DFT results

## Na2Ni7O14 in P-1
r2SCAN+U results
volume of the unit cell: 267.3 Å³
number of atoms in the cell: 23

## inverse perovskite Ba3NPb
r2SCAN+rVV10 results
unit cell volume (5 atoms): 167.8 Å³

## Al18Ni3Ta2Ti in C2, monoclinic
DFT-PBEsol results
conventional cell volume (48 atoms): 713.6 Å³

## MoSe2 in P2_1/m, monoclinic
MACE-MPA-0+D3(BJ) (machine-learned potential) results
cell volume (Z = 4): 242.7 Å³

## AlAs6Ga5 in P3m1, trigonal
GFN1-xTB (tight binding) results
cell volume (Z = 1): 283.5 Å³

## AsPdZr in Pnma, orthorhombic
DFT (r2SCAN) results
unit-cell volume (12 atoms): 205.9 Å³

## NbP in I4_1md, tetragonal
SevenNet-l3i5 (machine-learned potential) results
cell volume V (Z = 4): 129.0 Å³

## Al4PSb3 in Pmm2, orthorhombic
PET-OMAD-S (machine-learned potential) results
conventional cell volume (8 atoms): 213.0 Å³